Within DFT (r2SCAN), Ta2Si in Pnma is found to have a calculated band-gap energy of 0.0 eV. In experiments on Ta2Si (I4/mcm), the band gap is 0 eV (metallic, no gap).